Calculated properties

Mg2SnGeN4 [Pmn2_1] was studied in r²SCAN, where its maximum longitudinal piezoelectric coefficient e_33* equals 1.28 C/m2, its maximum longitudinal piezoelectric strain coefficient equals 7.0 pC/N, its max. piezo charge constant d (shear mode) equals 9.5 pC/N, its absolute value of the hydrostatic piezoelectric charge coefficient equals 0.7 pC/N, its piezoelectric voltage constant g_33 maximized over crystal orientation equals 69.5 mV m/N and its max. coupling kt² equals 6.7 %.

aluminogermanate sodalite Na4Al3Ge3O12Cl was studied in r²SCAN, where its maximum longitudinal piezoelectric coefficient e_33* equals 0.24 C/m2, its maximum longitudinal piezoelectric strain coefficient equals 3.9 pC/N, its max. piezo charge constant d (shear mode) equals 6.7 pC/N, its absolute value of the hydrostatic piezoelectric charge coefficient equals 0.0 pC/N, its piezoelectric voltage constant g_33 maximized over crystal orientation equals 84.6 mV m/N and its max. coupling kt² equals 1.3 %.

BiB2O4F [P3_2] was studied in r²SCAN, where its maximum longitudinal piezoelectric coefficient e_33* equals 1.33 C/m2, its maximum longitudinal piezoelectric strain coefficient equals 5.8 pC/N, its max. piezo charge constant d (shear mode) equals 8.5 pC/N, its absolute value of the hydrostatic piezoelectric charge coefficient equals 7.0 pC/N, its piezoelectric voltage constant g_33 maximized over crystal orientation equals 48.7 mV m/N and its max. coupling kt² equals 6.9 %.

Within r²SCAN, ordered In0.75Al0.25P [P-43m] is found to have a maximum longitudinal piezoelectric coefficient e_33* of 0.02 C/m2, a maximum longitudinal piezoelectric strain coefficient of 0.2 pC/N, a max. piezo charge constant d (shear mode) of 0.3 pC/N, an absolute value of the hydrostatic piezoelectric charge coefficient of 0.0 pC/N, a piezoelectric voltage constant g_33 maximized over crystal orientation of 1.8 mV m/N and a max. coupling kt² of 0.0 %.